First-principles data

[MACE-MPA-0 (machine-learned potential)] Cu3Zr2TiN6 (C2/m): lowest optical phonon frequency at Γ (imaginary shown as negative) = -60.88 1/cm
[DFT (r2SCAN)] hexagonal AlO (P63/mmc): net magnetization = 0.00 μB per atom
[r2SCAN+U] rhombohedral CrV2MoO6 (R3): centroid of the Cr-projected phonon DOS = 308 1/cm, centroid of the V-projected phonon DOS = 283 1/cm, centroid of the Mo-projected phonon DOS = 224 1/cm, centroid of the O-projected phonon DOS = 459 1/cm
[DFT (r2SCAN)] Gd5Mo2O12 (P1): Curie-Weiss temperature θCW = -15 K
[DFT (r2SCAN)] Ag15In4Sb (P4/mmm): ε′(633 nm) = -19, ε″(633 nm) = 8.6
[r2SCAN+U] Ba4NdMn3O12 (R-3m) (remark: 4f moments left out): slope of ln(magnetic moment) vs. ln(volume) = 0.72, bulk modulus −V(∂P/∂V) = 113 GPa
[r2SCAN+rVV10] film of cubic LaRu2 (111) on TiO2 (101) [P42/mnm] (remark: this method failed a lab check: work of separation): separation work = 1.89 J m⁻²
[DFT (r2SCAN)] trigonal BaLaZn2Si2 (P-3m1), +2% equibiaxial strain in (0001), other strain components zero: average nearest-neighbor distance = 2.819 Å, smallest first-neighbour distance of lanthanum = 3.267 Å, maximum first-shell bond length around lanthanum = 3.291 Å
[DFT (r2SCAN)] orthorhombic GaAl5As3Sb3 (Pmm2), Si_Sb (site 1 of 3), site fraction 1/6: calculated largest spacing between adjacent energy levels near the Fermi level = 0.899 eV, calculated E_LUMO − E_HOMO = 0.000 eV
[r2SCAN and HSE06] orthorhombic K3Cu2O4 (Cmcm): electronic contribution to the dielectric constant = 3.33, refr. index = 1.82, linear birefringence = 0.460, reflectance R (hν < Eg) = 0.085, clamped-ion polarisability = 15.4 Å³ per formula unit, wavenumber of the highest-lying longitudinal polar phonon = 656 1/cm
[DFT (r2SCAN)] tetragonal BaCuSi4O10 (P4/ncc): pressure derivative of the band gap = 10.8 meV/GPa, calculated dE_g/d ln V = -0.95 eV, calculated dE_g^dir/d ln V = -2.42 eV, slope of ln(magnetic moment) vs. ln(volume) = 0.02, bulk modulus −V(∂P/∂V) = 88.1 GPa
[r2SCAN+rVV10] BaO (P63/m): energy above the hull (EAH) = 211 meV per atom, energy of cohesion = 5.16 eV atom⁻¹, theoretical density = 4.04 g/cc; vs lab value: BaO (rock salt, Fm-3m): cohesive energy 235 kcal/mol, density 5.992 g/cm³ (298 K, X-ray density)
[DFT (r2SCAN)] tetragonal Ca5Cu2Ga (I4/mcm): critical temperature for superconductivity with Coulomb parameter μ* = 0.10 = 0.00 K, critical temperature for superconductivity with Coulomb parameter μ* = 0.16 = 0.00 K
[r2SCAN+rVV10] trigonal Cs2LaTa6O3Br15 (P-31c): distance between the nearest tantalum and oxygen atoms = 1.97 Å, distance between the nearest lanthanum and oxygen atoms = 2.53 Å, distance between the nearest tantalum and bromine atoms = 2.60 Å, distance between the nearest cesium and bromine atoms = 3.63 Å
[PET-OMat-S (machine-learned potential)] Eu2Co3RuSi4 (C222), +3% uniaxial strain along [010]: cell volume per atom = 16.3 Å³ per atom
[spin-polarised G0W0 from r2SCAN (with PBEsol+U's spin-orbit coupling added)] orthorhombic VO (Pmmn), start: r²SCAN: Eg (r²SCAN+G₀W₀+SOC) = 2.38 eV, conduction band edge spin splitting (r2SCAN+G0W0 with SOC) = 0.00 eV, energy of the lowest unoccupied d level above the conduction band minimum (G0W0 on r2SCAN, with SOC) = 0.00 eV